{"formula": "Pt3CoO6", "sg": "#65", "xc": "harmonic phonons (r2SCAN, with PBEsol+U's Born charges)", "ratio of the frequencies just above and just below the lowest phonon gap in r2SCAN (1 for a gapless spectrum)": 1.06, "phonon zero-point energy computed with the r2SCAN functional [meV/atom]": 73.1, "r2SCAN vibrational entropy at 298 K [J/(mol K)]": 181, "constant-volume heat capacity at 298 K (r2SCAN, harmonic approximation) [J/(mol K)]": 181}
{"formula": "Nb2BS", "sg": "P63/mmc", "xc": "r2SCAN, harmonic", "ratio of the frequencies just above and just below the lowest phonon gap in r2SCAN (1 for a gapless spectrum)": 1.05, "phonon zero-point energy computed with the r2SCAN functional [meV/atom]": 59.6, "r2SCAN vibrational entropy at 298 K [J/(mol K)]": 85.2}
{"formula": "MgSc2O", "sg": "#194", "xc": "r2SCAN, harmonic", "ratio of the frequencies just above and just below the lowest phonon gap in r2SCAN (1 for a gapless spectrum)": 1.06, "phonon zero-point energy computed with the r2SCAN functional [meV/atom]": 46.3, "r2SCAN vibrational entropy at 298 K [J/(mol K)]": 95.6}
{"formula": "W2Si", "sg": "#140", "xc": "r2SCAN, harmonic", "ratio of the frequencies just above and just below the lowest phonon gap in r2SCAN (1 for a gapless spectrum)": 1.7, "phonon zero-point energy computed with the r2SCAN functional [meV/atom]": 42.9, "r2SCAN vibrational entropy at 298 K [J/(mol K)]": 85.5}
{"formula": "FeBa2O3I", "sg": "#129", "xc": "harmonic phonons (r2SCAN+rVV10, with PBEsol+U's Born charges)", "ratio of the frequencies just above and just below the lowest phonon gap in r2SCAN (1 for a gapless spectrum)": 1.18, "phonon zero-point energy computed with the r2SCAN functional [meV/atom]": 40.9, "r2SCAN vibrational entropy at 298 K [J/(mol K)]": 213.5, "constant-volume heat capacity at 298 K (r2SCAN, harmonic approximation) [J/(mol K)]": 155.4}
{"formula": "GaTlCs6Sb4", "sg": "#11", "xc": "r2SCAN, harmonic", "ratio of the frequencies just above and just below the lowest phonon gap in r2SCAN (1 for a gapless spectrum)": 1.28, "phonon zero-point energy computed with the r2SCAN functional [meV/atom]": 12.3, "r2SCAN vibrational entropy at 298 K [J/(mol K)]": 706}
{"formula": "Pd2Zr3Hf", "sg": "#99", "xc": "r2SCAN, harmonic", "ratio of the frequencies just above and just below the lowest phonon gap in r2SCAN (1 for a gapless spectrum)": 1, "phonon zero-point energy computed with the r2SCAN functional [meV/atom]": 23.7, "r2SCAN vibrational entropy at 298 K [J/(mol K)]": 237.0}
{"formula": "Mo2HgTe4", "sg": "#166", "xc": "r2SCAN+rVV10, harmonic", "ratio of the frequencies just above and just below the lowest phonon gap in r2SCAN (1 for a gapless spectrum)": 1.3, "phonon zero-point energy computed with the r2SCAN functional [meV/atom]": 26.1, "r2SCAN vibrational entropy at 298 K [J/(mol K)]": 287.0}
{"formula": "Zr7CeSr8O24", "sg": "#2", "xc": "r2SCAN, harmonic", "ratio of the frequencies just above and just below the lowest phonon gap in r2SCAN (1 for a gapless spectrum)": 1.31, "phonon zero-point energy computed with the r2SCAN functional [meV/atom]": 54.5, "r2SCAN vibrational entropy at 298 K [J/(mol K)]": 940}
{"formula": "Al6Au2Pt", "sg": "#71", "xc": "r2SCAN, harmonic", "ratio of the frequencies just above and just below the lowest phonon gap in r2SCAN (1 for a gapless spectrum)": 1.48, "phonon zero-point energy computed with the r2SCAN functional [meV/atom]": 38.1, "r2SCAN vibrational entropy at 298 K [J/(mol K)]": 266.4}
{"formula": "Li3TaO4", "sg": "I-43m", "xc": "r2SCAN, harmonic", "ratio of the frequencies just above and just below the lowest phonon gap in r2SCAN (1 for a gapless spectrum)": 1.12, "phonon zero-point energy computed with the r2SCAN functional [meV/atom]": 70.9, "r2SCAN vibrational entropy at 298 K [J/(mol K)]": 133.6}
{"formula": "Rh2Sc3Si3", "sg": "#63", "xc": "r2SCAN, harmonic", "ratio of the frequencies just above and just below the lowest phonon gap in r2SCAN (1 for a gapless spectrum)": 1.11, "phonon zero-point energy computed with the r2SCAN functional [meV/atom]": 42.6, "r2SCAN vibrational entropy at 298 K [J/(mol K)]": 208.8}
{"formula": "Rh2RbSb2", "sg": "#139", "xc": "r2SCAN+rVV10, harmonic", "ratio of the frequencies just above and just below the lowest phonon gap in r2SCAN (1 for a gapless spectrum)": 1, "phonon zero-point energy computed with the r2SCAN functional [meV/atom]": 25.7, "r2SCAN vibrational entropy at 298 K [J/(mol K)]": 197.0}
{"formula": "Li2SiO3", "sg": "Cmc21", "observed": "standard entropy 79.9 J/(mol K) (orthorhombic, 298 K)", "xc": "r2SCAN, harmonic", "ratio of the frequencies just above and just below the lowest phonon gap in r2SCAN (1 for a gapless spectrum)": 1.11, "phonon zero-point energy computed with the r2SCAN functional [meV/atom]": 90.8, "r2SCAN vibrational entropy at 298 K [J/(mol K)]": 78.0}
{"formula": "Ti2Sn3O10", "sg": "Cmm2", "xc": "r2SCAN, harmonic", "ratio of the frequencies just above and just below the lowest phonon gap in r2SCAN (1 for a gapless spectrum)": 1, "phonon zero-point energy computed with the r2SCAN functional [meV/atom]": 71.2, "r2SCAN vibrational entropy at 298 K [J/(mol K)]": 258}
{"formula": "ZrN", "sg": "#194", "observed": "ZrN (Fm-3m): standard entropy 38.62 J/(mol K)", "xc": "r2SCAN, harmonic", "ratio of the frequencies just above and just below the lowest phonon gap in r2SCAN (1 for a gapless spectrum)": 1.29, "phonon zero-point energy computed with the r2SCAN functional [meV/atom]": 65.3, "r2SCAN vibrational entropy at 298 K [J/(mol K)]": 35.4}